Computed values

rock-salt lanthanum monoselenide, V_La (q = 0) defect, La-rich conditions by r2SCAN+rVV10 -> formation energy 2.23 eV
Fd-3m ScNi2(100) deposited on R-3m KLaO2(10-14) by r2SCAN+rVV10 with HSE06 band edges (remark: this method failed a lab check: a barrier's change between two metals on one substrate) -> n-type barrier height 1.16 eV, p-type barrier height 3.97 eV